DFT results

Calculations on Sc₃Co (#19) with r2SCAN yield a magnetic moment per atom of 0.00 μ_B/atom.
Calculations on LiSiB₆ (#74) with r²SCAN+rVV10 yield a magnetic moment per atom of 0.00 μ_B/atom.
Calculations on D03 triiron aluminide (-2.4% axial strain in the [111] direction) with r2SCAN yield a magnetic moment per atom of 1.84 μ_B/atom. In experiments on unstrained Fe3Al (Fm-3m), the saturation moment per atom is 1.3 μB.
Calculations on Ni(NH3)2C2O4 (C2/m) with r²SCAN+rVV10 yield a magnetic moment per atom of 0.00 μ_B/atom.
Calculations on NbCo₂Cu (#123) (constrained to the NbRh₂Cu lattice) with HSE06 yield a magnetic moment per atom of 0.90 μ_B/atom.
Calculations on VZn₃ (#194) with r2SCAN yield a magnetic moment per atom of 0.30 μ_B/atom.
With r²SCAN+rVV10, we obtain for Li2HgSiSe4 (P-42m) a magnetic moment per atom of 0.00 μ_B/atom.
Calculations on CrTa₃(PO₄)₆ (#146) with r²SCAN+U yield a magnetic moment per atom of 0.09 μ_B/atom.